Crystal & Space group & System & Theory & Remark & Result \\
\hline
Pr4CuS3 & I4/mmm & - & DFT (r2SCAN) & - & modulus of rigidity 41 GPa; Young's modulus (Y) 105 GPa \\
Mg4KSb3 & P4/mmm, No. 123 & at 2 GPa & MACE-MPA-0 (machine-learned potential) & - & softest optical mode frequency at q = 0 (negative if unstable) 47.72 cm⁻¹ \\
Nb2TiO7 & Cm, No. 8 & valence-band holes & HSE06 + spin-orbit coupling & The holes are so heavy that they may hop rather than move in bands, which the calculation assumes & thermopower at 600 K for a doping level of 1e+18 cm⁻³ 742 uV/K; thermopower at 600 K for a doping level of 1e+19 cm⁻³ 543 uV/K; thermopower at 600 K for a doping level of 1e+20 cm⁻³ 344 uV/K; thermopower at 600 K for a doping level of 1e+21 cm⁻³ 135 uV/K \\
NiVBaSb2 & I-4m2, No. 119 & - & SevenNet-0 (machine-learned potential) & without LO-TO splitting & highest-frequency Γ mode without LO–TO splitting 199 cm⁻¹ \\
monoclinic Cu2SiS3 & Cc, No. 9 & - & r²SCAN+rVV10 & - & volume per atom 17 A^3/atom \\
MnAl2PbO6 & R3 & - & MACE-MPA-0 (machine-learned potential) & not the ground state & volume per atom 11 A^3/atom \\
BaV(BO3)2 & R-3 & - & r²SCAN+U & - & distance between the nearest boron and oxygen atoms 1.37 Å; distance between the nearest vanadium and oxygen atoms 1.92 Å; distance between the nearest barium and oxygen atoms 2.81 Å \\
NiPt4Ag5 & Pmmm, No. 47 & - & DFT (LDA) & - & magnetic moment per atom 0.0 μB/atom \\
sulvanite NbCu3Se4 & - & - & DFT (r2SCAN) & - & lattice contribution to the thermal conductivity along a at 300 K (Boltzmann transport, r2SCAN functional) 5.61 W/(m K); b-axis κ_l at T = 300 K obtained by solving the BTE with the r²SCAN functional 5.61 W/(m K); κ_L along c at 300 K (r2SCAN-BTE) 5.61 W/(m K); thermal-conductivity-weighted median phonon mean free path at 300 K from r2SCAN BTE calculations 91.8 nm; directionally averaged lattice thermal conductivity κ_l at 300 K for a monoisotopic composition (Peierls–Boltzmann equation, r2SCAN) 5.70 W/(m K); fractional four-phonon contribution to the inverse lifetime of heat-carrying phonons at 300 K from Boltzmann transport theory at the r2SCAN level 11.5 % \\
K3P6N11 & P4_132, No. 213 & S_N center, site 12d at 0.12 0.2 0.45 & r²SCAN with HSE06 band edges & - & zero-phonon line for hole capture in charge state -1 3.33 eV; lattice relaxation energy for hole capture by the -1 charge state 1.66 eV; mean phonon energy E_ph for capture of a hole by the -1 charge state 56 meV; classical nonradiative hole-trapping barrier (defect charge -1 before capture) 0.42 eV; emission peak energy for radiative hole capture in charge state -1 1.66 eV; emission FWHM at 300 K for hole capture in charge state -1 0.81 eV \\
Cu2SnSe2S & Cmc21 & - & DFT (r2SCAN) & - & lightness in the CIE L*a*b* color space 61; CIELAB red-green coordinate a* 8; b* value 3; chroma in the CIE L*a*b* colour space 9 \\
Sn6Mn6Sc & P6/mmm, No. 191 & (10-10)-oriented surface, outermost layer ScMn2Sn2, subsurface 2 Sn & DFT (r2SCAN) & - & work function 4.0 eV \\
BaSb2S4 & P2_1/c, No. 14 & at 300 K & r²SCAN+rVV10 & - & median heat-carrier MFP 23 nm; thermal-conductivity-weighted median phonon group velocity 1.8 km/s; κ-weighted median phonon relaxation time 11 ps \\
Al2SrO4 & C2, No. 5 & (100)-oriented surface, outermost layer Al2O2, subsurface O, from the bulk band edges & hybrid DFT (HSE06) & - & surface ionization potential 8.1 eV \\
HfZr3Mo8 & R3m & - & DFT (r2SCAN) & - & R(450 nm) 62 %; R(550 nm) 65 %; R(633 nm) 64 %; R(650 nm) 64 % \\
C4H6CuN6S2 & P21/c & - & r²SCAN+rVV10 & - & electric field gradient (EFG) V_zz at copper nuclei -3.73 ×10²¹ V/m²; Cu quadrupolar asymmetry parameter η_Q 0.95; magnitude of the Cu quadrupole coupling constant 19.8 MHz; highest pure quadrupole resonance frequency of copper 11.3 MHz \\
CoNi3 & P4/mmm & - & DFT (r2SCAN) & - & modulus of rigidity 102 GPa; Young's modulus (Y) 266 GPa; ν 0.30; mass density 9.25 g cm⁻³; modulus of hydrostatic compression 222 GPa; universal anisotropy index A^U 1.6 \\
orthorhombic FeCaO3 & - & - & r²SCAN+U & - & logarithmic derivative of the magnetic moment with respect to volume 0.23; modulus of hydrostatic compression 171 GPa \\
InMg2SrGe & I4mm, No. 107 & - & PET-OMat-S (machine-learned potential) & - & softest optical mode frequency at q = 0 (negative if unstable) 77.85 cm⁻¹ \\
Co4AlNb & F-43m, No. 216 & 1 + 1 superlattice & hybrid DFT (HSE06) & - & density of states N(E) averaged over approximately E_F ± 0.4 eV 0.582 states/eV per atom \\
Ta4N5 & I4/m, No. 87 & - & DFT (r2SCAN) & - & Fermi-level density of states 0.16 per eV per atom \\
La3Ir4P4 & Immm & - & DFT (r2SCAN) & - & B_0 150 GPa \\
P42/nmc Nb4O5(100) on P-4m2 AlInP2(100) [zincblende (110)] & - & - & r²SCAN+rVV10 with HSE06 band edges & this method failed a lab check: a barrier's change between two metals on one substrate & barrier height Φ_Bn 1.16 eV; barrier height Φ_Bp 1.02 eV \\
MgScInS4 & Imma & - & r²SCAN + spin-orbit coupling & - & valence-band Δ_SO 0.088 eV; valence-band spin splitting 0.00 meV; α (VB spin splitting) 0.00 eV Å; SOC-induced conduction-band spin splitting 0.00 meV; linear spin-splitting coefficient of the conduction band 0.00 eV Å \\